Calculated properties

According to DFT (r2SCAN), monoclinic indium mercury telluride In4HgTe3 [#13] has a conventional cell volume of 482.2 Å³ and a number of atoms in the cell of 16.

At the PET-OMAD-S (machine-learned potential) level, rhombohedral SnMgSeTe [#160] shows a conventional cell volume (hexagonal axes) of 311.9 Å³ and a number of atoms in the cell of 12.

At the DFT (r2SCAN) level, orthorhombic Ni-Pd-Pt compound Ni4PdPt5 [#47] shows a conventional cell volume (Z = 1) of 135.7 Å³.

According to DFT (r2SCAN), orthorhombic La-Cu-Ga-Al compound LaCuGa2Al [#44] has a conventional cell volume of 191.4 Å³, a number of atoms in the cell of 10 and a volume per atom of 19.14 Å³.

At the MACE-MPA-0 (machine-learned potential) level, NbW8 [I4/mmm] shows a conventional cell volume of 292.5 Å³ and a number of formula units Z of 2.

At the DFT (r2SCAN) level, triclinic lithium titanium vanadium nitride Li2Ti2VN5 [#2] shows a conventional cell volume of 216.4 Å³ and a number of formula units Z of 2.

According to MACE-MPA-0 (machine-learned potential), B2 nickel monoaluminide has a conventional cell volume (2 atoms) of 24.00 Å³.

According to PBE+D3(BJ), CuSnO2 [P4mm] has a conventional cell volume of 60.36 Å³ and a number of formula units Z of 1.